Simulation summary

Compound, Symmetry, Method, Remark, Highest zone-center phonon [cm-1]
Cu2 Ge1 P1 Y1, "I4mm, tetragonal", MACE-MPA-0 (machine-learned potential), without LO-TO splitting, 283